DFT results

Within GW (G₀W₀@r2SCAN), AlSiO$_{3}$ in No. 162 is found to have a theoretical minimum direct energy gap of 8.85 eV, a Z(VBM) of 0.82 and a quasiparticle renormalization factor Z at the CBM of 0.85. Within r²SCAN, type-VIII clathrate Si is found to have a G-modulus of 51.6 GPa, a Young modulus of 129 GPa, a Poisson ratio (ν) of 0.25, a density of 2.11 g/cm^3, a bulk modulus of 86.6 GPa and a universal anisotropy index (5G_V/G$_{R}$ + K$_{V}$/K$_{R}$ − 6) of 0.02. When Si (Fd-3m) is measured, the shear modulus is 66.6 GPa (isotropic aggregate from single-crystal elastic constants), the Poisson's ratio is 0.279 and the bulk modulus is 99 GPa (experimental reference value). When Si (diamond type, Fd-3m) is measured, the density is 2.33 g/cm³. When Si (diamond, Fd-3m) is measured, the Young's modulus is 160 GPa.